Simulation summary

When PbRe2O6 [P-31m] is calculated with HSE, the formation energy per atom is -1.34 eV/atom.
We ran r²SCAN on Ca2Pt3Ga4Ge [P-4m2] and found that its intensity reflection coefficient at 450 nm is 55 %, its intensity reflection coefficient at 550 nm is 67 %, its intensity reflection coefficient at 633 nm is 66 % and its intensity reflection coefficient at 650 nm is 66 %.
When KAlGe2O6 [C2/c] is calculated with r²SCAN, the hull distance is 81 meV atom⁻¹, the cohesive energy (E_coh) is 5.13 eV/atom and the mass density is 3.49 g/cc.
When CaRhGa3 intermetallic [I4mm] is calculated with r²SCAN, the L* value is 87, the redness (a*) is -3, the color parameter b* is 14 and the C*ab is 15.
When BaPaMoO6 (barium protactinium molybdenum oxide) [P-31c] is calculated with r²SCAN, the hull distance is 131 meV atom⁻¹, the cohesive energy (E_coh) is 6.49 eV/atom, the mass density is 6.10 g/cc and the DFT+SOC formation energy is -3.049 eV/atom.
We ran r²SCAN on LiY2Ti2O5S2 [Immm] and found that its unscreened Drude plasma energy is 1.95 eV, its minimum unscreened ħω_p over polarizations is 0.27 eV, its first (lowest) plasmon energy is 1.19 eV, its onset of interband transitions is 2.99 eV, its width of the transparency window above the plasmon is 1.80 eV and its αs (opaque sample) is 79 %.
When Sc3Hf3MnSb2 (scandium hafnium manganese antimonide) [P-62m] is calculated with r²SCAN, the magnetic moment on the hafnium atom is -0.07 Bohr magnetons and the magnetic moment on the manganese atom is 2.65 Bohr magnetons.
When Hf4PtGa3 intermetallic [Pmm2] is calculated with r²SCAN, the unscreened Drude plasma energy is 3.26 eV, the minimum unscreened ħω_p over polarizations is 1.95 eV, the first (lowest) plasmon energy is 15.43 eV, the localised surface plasmon Q factor (−ε1/ε2) for 633 nm light is 0.05, the αs (opaque sample) is 43 % and the luminous transmittance of a 10 nm thick film is 30 %.
We ran GGA-PBEsol on Ba4Sr3MgSn4 intermetallic [Pm] and found that its formation energy per atom is -0.65 eV/atom.
We ran r²SCAN on HfVPt6 intermetallic [P4/mmm] and found that its unsigned on-site spin magnetic moment (V, w/ SOC) is 1.69 Bohr magnetons and its spin contribution to the total magnetic moment with SOC is 1.55 μB per formula unit.
When Rh2PdGa2 [P4/mbm] is calculated with r²SCAN, the DOS(EF) is 0.39 per eV per atom.
We ran GGA-PBEsol on NbRhCo2 [P4/mmm] and found that its single-crystal elastic constant C13 is 189.2 GPa, its single-crystal elastic constant C33 is 406.6 GPa, its single-crystal elastic constant C44 is 190.2 GPa, its ħω_p (directional average) is 4.842 eV, its Drude ħω_p (ab-plane component) is 4.774 eV and its ωp ∥ c is 4.975 eV.